Calculated properties

MnFe4In5O15 (Cmcm) by r2SCAN+U -> shear modulus 74 GPa, modulus of elasticity 197 GPa
AuSbSe (Cm) by r2SCAN+rVV10 -> shear modulus 20.4 GPa, modulus of elasticity 52.2 GPa, Poisson ratio (ν) 0.28, theoretical density 9.03 g/cm3, inverse volume compressibility 29.0 GPa, A_U 5.8
CaTiO3(001) grown on BP(110) by r2SCAN+rVV10 -> separation work 1.60 J m⁻², shortest distance across the interface 1.47 angstrom, interfacial dipole -2.20 eV
CrWO4 (Cmmm) by r2SCAN+U -> percent change in lattice parameter a per 1% change in volume 0.35, percentage b-axis strain at 1% volumetric strain 0.43, Δc/c (%) per 1% ΔV/V 0.22
NdPt2(111) grown on trigonal GeO2(10-10) by r2SCAN+rVV10 -> shortest distance across the interface 2.32 angstrom
Na2TlCl3 (Pmc21) by r2SCAN+rVV10 -> formation energy relative to the convex hull 59 meV/atom, atomisation energy per atom 3.20 eV atom⁻¹, theoretical density 3.95 g/cm3, formation energy E_f calculated with spin–orbit coupling (SOC) -1.748 eV atom⁻¹
Y4P3Sb (Cmmm) by r2SCAN meta-GGA -> minimum optical phonon frequency ω_min at the Γ point (imaginary modes negative) 96.53 cm⁻¹
V2SiC (P63/mmc) by r2SCAN meta-GGA -> bulk elastic modulus 220 GPa
Ag2GeTeS2 (Imm2), Ag vacancy defect by HSE06 hybrid DFT -> (0/-1) charge transition level above the VBM 0.03 eV, (0/-1) charge transition level below the CBM 0.95 eV
Hf3ZrZn8 (P3m1) by r2SCAN meta-GGA -> average Bader charge of Hf 1.07 e, average Bader charge of Zr 1.12 e, average Bader charge of Zn -0.54 e
Na3AgBr3I (Pm-3m) by PBE0 (remark: doubtful: the cell and its end members may not have kept one structure) -> mixing energy relative to Na4Br3I and Ag4Br3I in the Pm-3m structure 21.39 meV/atom
SrS(100) deposited on Cs2PtC2(10-10) by r2SCAN+rVV10 with HSE06 band edges -> VBM of SrS relative to Cs2PtC2 -3.02 eV, CBM of SrS relative to Cs2PtC2 -1.11 eV
La2Cu15Ag2 (R-3m) by r2SCAN meta-GGA -> electric field gradient (EFG) V_zz at lanthanum nuclei 3.67 ×10²¹ V/m², electric field gradient asymmetry η at the lanthanum nucleus 0.00, magnitude of e²qQ/h at the La site 18.3 MHz, highest-frequency La NQR line 3.92 MHz, electric field gradient (EFG) V_zz at silver nuclei 6.48 ×10²¹ V/m², electric field gradient asymmetry η at the silver nucleus 0.00
PbSe(110) grown on LaYO3(001) by r2SCAN+rVV10 -> separation work 1.13 J m⁻², shortest distance across the interface 2.27 angstrom
CrPt5Sb (P4/mmm) by r2SCAN meta-GGA -> calculated SOC-corrected band gap 0.00 eV
wurtzite magnesium selenide, holes by r2SCAN with spin–orbit coupling -> Seebeck coefficient S at T = 600 K and doping concentration 1e+18 cm⁻³ 680 μV/K, Seebeck coefficient S at T = 600 K and doping concentration 1e+19 cm⁻³ 482 μV/K, Seebeck coefficient S at T = 600 K and doping concentration 1e+20 cm⁻³ 290 μV/K, Seebeck coefficient S at T = 600 K and doping concentration 1e+21 cm⁻³ 128 μV/K
Fe3Te2Se (Cmm2) by r2SCAN+rVV10 -> average Bader charge of Fe 0.61 e, average Bader charge of Te -0.51 e, average Bader charge of Se -0.81 e
W2Mo7Se5S61 (P1) by HSE06+D3 -> calculated band-gap energy 2.4 eV
(110)-oriented La3VO7 surface (Cm) by r2SCAN meta-GGA (remark: may be polar) -> surface energy 0.9 J m⁻²
Cs2Co(SO4)2·6H2O Tutton's salt by HSE06 hybrid DFT -> calculated band-gap energy 5.1 eV
Sc2Pt4GaSi3 (P-4m2) by r2SCAN meta-GGA -> small-sphere absorption in water over the 400–700 nm range 15 μm²/μm³, small-sphere absorption in water over the 700–1350 nm range 7.1 μm²/μm³
SrSnS2 (P4/mmm) by r2SCAN+rVV10 -> formation energy per atom -1.5 eV atom⁻¹
C6H4N4O3Zn (P21/c), self-trapped hole by r2SCAN+rVV10 -> self-trapping energy 0.55 eV, height of the level above the top of the valence band 1.90 eV, lattice distortion energy 1.35 eV
zincblende zinc monoselenide (F-43m), In substitutional on Zn adjacent to a Se vacancy defect by HSE06 hybrid DFT -> metastable (+3/+2) charge transition level above the VBM 0.39 eV, metastable (+3/+2) charge transition level below the CBM 2.02 eV, metastable (+2/+1) charge transition level above the VBM 0.22 eV, metastable (+2/+1) charge transition level below the CBM 2.20 eV, metastable (+1/0) charge transition level above the VBM 2.14 eV, metastable (+1/0) charge transition level below the CBM 0.27 eV